Computed values

Compound  Symmetry  experimental value  Method  Result
Hf2GaN  P63/mmc  -  DFT-HSE06  density of states within about 0.2 eV of the Fermi level 0.256 states/eV per atom
L12 Mn3Ir  Pm-3m  density 11070 kg/m³ (L12 (AuCu3 type))  DFT-r2SCAN  density 10.63 g/cm³; energy above competing phases -57 meV/atom; cohesive energy 4.56 eV/atom; states at Fermi level 0.37 per eV per atom